First-principles data

Q: What does HSE give for orthorhombic PbGa2O4 [Ama2]?
A: The calculated smallest valence-to-conduction band separation at the same k-point is 4.48 eV, the calculated energy gap including spin-orbit interaction is 4.18 eV, the volumetric mass density is 6.40 g cm⁻³ and the E_hull (compound itself excluded from the hull) is 11 meV per atom.

Task: estimate the HSE06 + spin-orbit coupling result for conduction electrons in rhombohedral BiMg2GaO6 [R3].
Answer: thermopower at 900 K for a doping level of 1e+18 cm⁻³ -514 μV/K, thermopower at 900 K for a doping level of 1e+19 cm⁻³ -318 μV/K and thermopower at 900 K for a doping level of 1e+20 cm⁻³ -142 μV/K

Q: What does r²SCAN give for orthorhombic Sc3Ag [Imma]?
A: The real part of the relative permittivity at 633 nm is -2.4 and the imaginary part of the relative permittivity at 633 nm is 17.

Q: What does r2SCAN+rVV10 with HSE06 band edges give for the BaCu2O2(100)/BiO2(100) heterojunction?
A: The valence band offset of BaCu2O2 with respect to BiO2 is 1.50 eV and the conduction band offset of BaCu2O2 with respect to BiO2 is 1.77 eV.

Q: What does r²SCAN give for tetragonal HfPdPtAu [I-4m2]?
A: The λe-ph is 0.16, the relative contribution of the three lowest phonon branches to λ is 32 %, the Tc is 0.00 K, the anisotropic superconducting transition temperature is 0.00 K, the Sommerfeld constant γ including the electron-phonon factor (1 + λ) is 3.0 mJ/(K² mol of formula units) and the spin-summed density of states at the Fermi energy is 0.28 per eV per atom.

Q: What does r2SCAN+rVV10 give for LaBr3(10-11) deposited on Ge(100)?
A: The shortest distance across the interface is 2.69 Å.

Q: What does r²SCAN give for the (111) surface of B20 RuGe [P213] (ending in 3 Ru over 3 Ge, from the bulk band edges)?
A: The surface ionization potential (IP) is 4.6 eV.

Task: estimate the r²SCAN result for tetragonal Zr3Mo2Co2Si2 [P4/nmm] (remark: the magnetic order is undecided).
Answer: net magnetic moment μ 0.3 μB/atom

Q: What does r2SCAN+rVV10 give for schuetteite (Hg3O2(SO4)) [P3121]?
A: The Hg 5d electron count per atom (filled states) is 9.8, the VBM-referenced center of mass of the occupied Hg 5d partial DOS is -4.95 eV, the S 3p electron count per atom (filled states) is 1.2, the VBM-referenced center of mass of the occupied S 3p partial DOS is -6.41 eV, the O 2p electron count per atom (filled states) is 5.0 and the VBM-referenced center of mass of the occupied O 2p partial DOS is -3.17 eV.

Task: estimate the r²SCAN result for orthorhombic Y2Mo3O12 [Pba2].
Answer: total (electronic + ionic) dielectric constant 8

Q: What does Boltzmann equation in the hybrid HSE06 give for trigonal LaMgIO6 [P312] (temperature: 300)?
A: The average κL at 300 K (HSE06, BTE) is 6.66 W/(m·K), the lowest principal lattice thermal conductivity (LTC) at 300 K from an HSE06 phonon BTE calculation is 6.44 W/(m·K), the max/min LTC anisotropy at 300 K (DFT-HSE06 + BTE) is 1.05, the HSE06 mean relative line width of the phonon modes at 300 K from the Peierls-Boltzmann equation is 1.41 % and the fractional contribution of the wave-like channel to κph at T = 300 K (BTE, HSE06 force constants) is 2.86 %.

Q: What does HSE give for a N vacancy next to C at the Si position (V_N–C_Si) in beta-Si3N4 [P63/m] (remark: C_Si–v_N can rearrange into a lower defect)?
A: The charge-state transition level (1+/3+) referenced to the VBM is 0.79 eV, the charge-state transition level (1+/3+) under the CBM is 4.98 eV, the charge-state transition level (0/1+) referenced to the VBM is 3.11 eV, the charge-state transition level (0/1+) under the CBM is 2.67 eV, the charge-state transition level (1−/0) referenced to the VBM is 3.66 eV and the charge-state transition level (1−/0) under the CBM is 2.12 eV.

Task: estimate the r²SCAN result for Sc6Ni18Si11 [Immm].
Answer: average Bader charge of Sc 1.58 e, average Bader charge of Ni -0.56 e and average Bader charge of Si 0.05 e

Task: estimate the GGA-PBEsol result for orthorhombic KIO2F2 [Pca21].
Answer: calculated Eg^dir 4.034 eV

Task: estimate the r²SCAN result for tetragonal CaSc4In5 [P4/mmm].
Answer: CIE L* 79, a* value 0.00, b* value 1 and chroma in the CIE L*a*b* colour space 1

Q: What does r²SCAN give for hexagonal LaCu2Zn3 [P6/mmm]?
A: The real part of the relative permittivity at 633 nm is -7.1 and the imaginary part of the relative permittivity at 633 nm is 13.